{"formula": "LaRhP", "sg": "I41md, #109", "case": "element: Rh", "xc": "r2SCAN, with a core hole", "mean Rh 3d5/2 binding energy with a core hole [eV]": 306.67, "range of the Rh 3d5/2 binding energies over the sites [eV]": 0.00}